Calculated properties

tetragonal La2Ir4AlGe3 (space group P-4m2, tetragonal) by r²SCAN => convex hull distance ΔE_hull 27 meV per atom, atomization energy per atom 6.06 eV atom⁻¹, density of states at the Fermi level 0.64 per eV per atom, γ_bare 15.1 mJ/(mol K²), mass per unit volume 11.49 g cm⁻³, formation energy per atom including spin-orbit coupling -0.895 eV atom⁻¹
trigonal Ti6Al2N (space group P-3m1, trigonal) by r²SCAN => convex hull distance ΔE_hull 8 meV per atom, atomization energy per atom 5.18 eV atom⁻¹, density of states at the Fermi level 0.39 per eV per atom, γ_bare 8.37 mJ/(mol K²), mass per unit volume 4.33 g cm⁻³
tetragonal LaCuCoP2 (space group I-4m2, tetragonal), (100) face, 3.9 Å film by PBEsol+DMFT => Sommerfeld coefficient γ 5.135 mJ/(mol K²)
monoclinic PdSnSe3 (space group C2/m, monoclinic) by r2SCAN+rVV10 => phonon contribution to the entropy (T = 50 K) 32.0 J/(mol K), phonon contribution to the entropy (T = 100 K) 78.0 J/(mol K), phonon contribution to the entropy (T = 200 K) 147.0 J/(mol K), phonon contribution to the entropy (T = 298 K) 193.0 J/(mol K), phonon contribution to the entropy (T = 600 K) 278.0 J/(mol K), phonon contribution to the entropy (T = 1000 K) 341.0 J/(mol K)
tetragonal Mg8Mn (space group I4/mmm, tetragonal) by r²SCAN => convex hull distance ΔE_hull 53 meV per atom, atomization energy per atom 1.83 eV atom⁻¹, density of states at the Fermi level 0.47 per eV per atom, γ_bare 9.99 mJ/(mol K²), mass per unit volume 2.13 g cm⁻³
orthorhombic ZrNb2C2 (space group Immm, orthorhombic) by r²SCAN => phonon contribution to the entropy (T = 50 K) 4.0 J/(mol K), phonon contribution to the entropy (T = 100 K) 21.5 J/(mol K), phonon contribution to the entropy (T = 200 K) 61.5 J/(mol K), phonon contribution to the entropy (T = 298 K) 95.5 J/(mol K), phonon contribution to the entropy (T = 600 K) 170.5 J/(mol K), phonon contribution to the entropy (T = 1000 K) 231.0 J/(mol K)
trigonal MgSc2HfTe6 (space group P-31m, trigonal) by r2SCAN+rVV10, harmonic, at constant volume => harmonic heat capacity CV at 298 K (r2SCAN) 240 J/(mol K)
monoclinic ScGaAl2N4 (space group P2/m, monoclinic) by GGA-PBEsol => lowest optical-branch frequency at the BZ center (negative for an imaginary mode) 152.2 cm⁻¹, direction-averaged optical dielectric constant 7.397, average linear thermal expansion coefficient at room temperature 8.661 ppm/K, overall Grueneisen parameter (T = 300 K) 1.919, heat capacity Cp at room temperature 146.56 J/(mol K), S_298.15 115.28 J/(mol K)
trigonal Hg2UF6 (space group P-31m, trigonal) by r2SCAN+rVV10 => convex hull distance ΔE_hull 30 meV per atom, atomization energy per atom 4.25 eV atom⁻¹, density of states at the Fermi level 0.28 per eV per atom, γ_bare 5.94 mJ/(mol K²), mass per unit volume 8.12 g cm⁻³, formation energy per atom including spin-orbit coupling -2.837 eV atom⁻¹
orthorhombic FeZr6Cl14 (space group Cmce, orthorhombic) by r2SCAN+rVV10 => phonon contribution to the entropy (T = 50 K) 74 J/(mol K), phonon contribution to the entropy (T = 100 K) 220 J/(mol K), phonon contribution to the entropy (T = 200 K) 481 J/(mol K), phonon contribution to the entropy (T = 298 K) 668 J/(mol K), phonon contribution to the entropy (T = 600 K) 1016 J/(mol K), phonon contribution to the entropy (T = 1000 K) 1281 J/(mol K)
tetragonal La2PdPtGe2N2 (space group P-4m2, tetragonal) by PBEsol+DMFT => Sommerfeld coefficient γ 6.832 mJ/(mol K²)
tetragonal CaAg12 (space group I4/mmm, tetragonal) by r²SCAN => convex hull distance ΔE_hull 28 meV per atom, atomization energy per atom 2.86 eV atom⁻¹, density of states at the Fermi level 0.31 per eV per atom, γ_bare 9.4 mJ/(mol K²), mass per unit volume 8.96 g cm⁻³
orthorhombic GaCrSe3 (space group Pnma, orthorhombic) by r²SCAN => Cv (T = 50 K) 35.0 J/(mol K), Cv (T = 100 K) 76.5 J/(mol K), Cv (T = 200 K) 108.0 J/(mol K), Cv (T = 298 K) 116.5 J/(mol K), Cv (T = 600 K) 122.5 J/(mol K), Cv (T = 1000 K) 124.0 J/(mol K)
tetragonal CeAg2Ge2 (space group I4/mmm, tetragonal) by r²SCAN => convex hull distance ΔE_hull 0.0 meV per atom, atomization energy per atom 3.95 eV atom⁻¹, density of states at the Fermi level 0.28 per eV per atom, γ_bare 3.30 mJ/(mol K²), mass per unit volume 8.12 g cm⁻³
tetragonal ZrS (space group P4/nmm, tetragonal) by r²SCAN => Cv (T = 50 K) 11.8 J/(mol K), Cv (T = 100 K) 27.2 J/(mol K), Cv (T = 200 K) 41.4 J/(mol K), Cv (T = 298 K) 45.6 J/(mol K), Cv (T = 600 K) 48.8 J/(mol K), Cv (T = 1000 K) 49.4 J/(mol K)
monoclinic Ba3Ag3In8 (space group C2/m, monoclinic) by r²SCAN => convex hull distance ΔE_hull 79 meV per atom, atomization energy per atom 2.82 eV atom⁻¹, density of states at the Fermi level 0.49 per eV per atom, γ_bare 16.0 mJ/(mol K²), mass per unit volume 7.07 g cm⁻³
TaNbC (space group P-1) by PBEsol+DMFT => Sommerfeld coefficient γ 1.584 mJ/(mol K²)
monoclinic V4O7F5 (space group C2, monoclinic) by r2SCAN+U => convex hull distance ΔE_hull 23 meV per atom, density of states at the Fermi level 0.21 per eV per atom, γ_bare 8.0 mJ/(mol K²), mass per unit volume 3.55 g cm⁻³
tetragonal TaRh (space group P4/mmm, tetragonal) by PET-OMAD-S (machine-learned potential) => S_298.15 74.10 J/(mol K)
cubic ScRuIrGa (space group F-43m, cubic) by r²SCAN => convex hull distance ΔE_hull 33 meV per atom, atomization energy per atom 5.77 eV atom⁻¹, density of states at the Fermi level 0.68 per eV per atom, γ_bare 6.44 mJ/(mol K²), mass per unit volume 11.35 g cm⁻³, formation energy per atom including spin-orbit coupling -0.688 eV atom⁻¹
orthorhombic Pt2MnGe (space group Cmcm, orthorhombic) by r²SCAN => convex hull distance ΔE_hull 79 meV per atom, atomization energy per atom 5.15 eV atom⁻¹, density of states at the Fermi level 0.25 per eV per atom, γ_bare 2.40 mJ/(mol K²), mass per unit volume 13.74 g cm⁻³, formation energy per atom including spin-orbit coupling -0.505 eV atom⁻¹
monoclinic Ag2ZnSiSe2S2 (space group C2, monoclinic) by r2SCAN, harmonic => vibrational zero-point energy at the r²SCAN level 34.2 meV per atom, r2SCAN phonon entropy Sph(298 K) 292.8 J/(mol K)
tetragonal SrCoSi (space group P4/nmm, tetragonal), (100) face, 3.9 Å film by PBEsol+DMFT => Sommerfeld coefficient γ 4.950 mJ/(mol K²)
γ-TiAl (space group P4/mmm, tetragonal) by GGA-PBEsol => lowest optical-branch frequency at the BZ center (negative for an imaginary mode) 270.8 cm⁻¹, average linear thermal expansion coefficient at room temperature 9.205 ppm/K, overall Grueneisen parameter (T = 300 K) 1.386, heat capacity Cp at room temperature 46.12 J/(mol K), S_298.15 48.26 J/(mol K); vs experimental value: TiAl (δ): standard entropy 52.3 J/(mol K) (298 K); TiAl (γ, P4/mmm): linear thermal expansion coefficient 11 10⁻⁶/K (polycrystal, 300 K)
monoclinic Sc4Cr2Al3C3 (space group C2/c, monoclinic) by r²SCAN => convex hull distance ΔE_hull 126 meV per atom, atomization energy per atom 5.14 eV atom⁻¹, density of states at the Fermi level 0.35 per eV per atom, γ_bare 10.0 mJ/(mol K²), mass per unit volume 3.76 g cm⁻³
monoclinic La6CoIn2 (space group C2/m, monoclinic) by r²SCAN => convex hull distance ΔE_hull 15 meV per atom, atomization energy per atom 4.04 eV atom⁻¹, density of states at the Fermi level 0.92 per eV per atom, γ_bare 19.44 mJ/(mol K²), mass per unit volume 6.51 g cm⁻³
tetragonal Fe2PtAl3 (space group P4/mmm, tetragonal) by PBEsol+DMFT => Sommerfeld coefficient γ 19.062 mJ/(mol K²)
hexagonal HfV2 (space group P63/mmc, hexagonal) by r²SCAN => convex hull distance ΔE_hull 21 meV per atom, atomization energy per atom 5.21 eV atom⁻¹, density of states at the Fermi level 1.43 per eV per atom, γ_bare 10.11 mJ/(mol K²), mass per unit volume 9.31 g cm⁻³, formation energy per atom including spin-orbit coupling 0.015 eV atom⁻¹; vs experimental value: HfV2 (Laves C15, Fd-3m): density 9.3 g/cm³; HfV2 (Laves phase, Fd-3m): Sommerfeld coefficient 65.1 mJ/(mol K²)
MgCdSeTe (space group I212121) by GGA-PBEsol => lowest optical-branch frequency at the BZ center (negative for an imaginary mode) 42.81 cm⁻¹, average linear thermal expansion coefficient at room temperature 3.549 ppm/K, overall Grueneisen parameter (T = 300 K) 0.357, heat capacity Cp at room temperature 95.08 J/(mol K), S_298.15 164.04 J/(mol K)
orthorhombic LiH2F3 (space group Pnma, orthorhombic) by r2SCAN+rVV10 => phonon contribution to the entropy (T = 50 K) 4.8 J/(mol K), phonon contribution to the entropy (T = 100 K) 23.4 J/(mol K), phonon contribution to the entropy (T = 200 K) 63.6 J/(mol K), phonon contribution to the entropy (T = 298 K) 96.6 J/(mol K), phonon contribution to the entropy (T = 600 K) 169.8 J/(mol K), phonon contribution to the entropy (T = 1000 K) 233.4 J/(mol K)
TlAg2MnCl6 (space group P1) by r2SCAN+U+rVV10 => convex hull distance ΔE_hull 57 meV per atom, density of states at the Fermi level 0.19 per eV per atom, γ_bare 4.4 mJ/(mol K²), mass per unit volume 4.65 g cm⁻³, formation energy per atom including spin-orbit coupling -0.960 eV atom⁻¹
hexagonal VPd6Au2 (space group P-62m, hexagonal) by r²SCAN => convex hull distance ΔE_hull 13 meV per atom, atomization energy per atom 4.19 eV atom⁻¹, density of states at the Fermi level 0.47 per eV per atom, γ_bare 9.90 mJ/(mol K²), mass per unit volume 12.93 g cm⁻³, formation energy per atom including spin-orbit coupling -0.185 eV atom⁻¹